Simulation summary

| formula | symmetry | method | result |
|---|---|---|---|
| TaNb₄In | C2/m, No. 12 | r2SCAN | unit cell volume (Z = 2) 223.9 Å³ |
| Ag₃MnCl₂F₆ | C2/m, No. 12 | r²SCAN+U | unit cell volume 378.2 Å³; number of formula units Z 2 |
| 3R-molybdenum(IV) telluride | R3m, No. 160 | rVV10 | unit cell volume (hexagonal axes) 241.0 Å³; number of formula units Z 3; volume per atom 26.78 Å³ |
| V₆CoPd | Pm3̄, No. 200 | SCAN | unit cell volume (8 atoms) 102.8 Å³ |
| MnFeO₂ | I4₁/amd, No. 141 | PET-OMat-S (machine-learned potential) | unit cell volume (16 atoms) 177.8 Å³; volume per atom 11.11 Å³ |
| BaIrZn₃ | Imma, No. 74 | r²SCAN+rVV10 | unit cell volume (Z = 4) 442.4 Å³ |
| Hg5STe4 | R3m | PET-MAD-S 1.6 (machine-learned potential) | unit cell volume (hexagonal axes) 1009 Å³; number of atoms in the cell 30 |
| Ni₂PdSi₂ | C2/m, No. 12 | r2SCAN | unit cell volume 243.6 Å³; number of atoms in the cell 20 |
| beta-quartz GeO2 | P6222 | r2SCAN | unit cell volume (9 atoms) 147.0 Å³ |
| Ge₃Si₅C₄ | P3m1, No. 156 | PBEsol | unit cell volume 170.2 Å³; number of formula units Z 1 |
| MgLuPdAg | F-43m | r²SCAN+D3(BJ) | unit cell volume 299.4 Å³; number of atoms in the cell 16 |
| Tl₂CdF₄ | I4/mmm, No. 139 | PBEsol | unit cell volume 262.6 Å³; number of atoms in the cell 14 |